Calculated properties

| formula | symmetry | functional | density of states at the Fermi level [per eV per atom] |
|---|---|---|---|
| Sc2Pd2Zn3 | C2/m | r²SCAN | 0.53 |
| BaZr3N4 | P6_3/mmc | r²SCAN | 0.24 |
| Hg3SnH4 | P-1 | r²SCAN | 0.13 |
| LaNi2Cu | R-3m | r²SCAN | 0.63 |
| TaPd9Sn2 | P4/mmm | r²SCAN | 0.26 |
| Cr2MnZnN | Amm2 | r²SCAN | 0.19 |
| Sr2Pd3ZnSn4 | P-4m2 | r²SCAN | 0.41 |
| Pd5Ag2Zn | I4/mmm | r²SCAN | 0.62 |
| Nb2IrB2 | P4/mbm | r²SCAN | 0.66 |
| Nb3WS8 | R3m | r2SCAN+rVV10 | 0.42 |
| Sn2Se2S | Immm | r2SCAN+rVV10 | 0.34 |
| La5PtIn2 | Pbam | r²SCAN | 1.03 |
| FeV2Se5 | Cmcm | r2SCAN+rVV10 | 0.39 |
| La2Ni2Al | Immm | r²SCAN | 0.75 |
| NiPdTaTe3 | P21/m | r2SCAN+rVV10 | 0.37 |
| Co4Ni8Rh | C2/m | r²SCAN | 0.86 |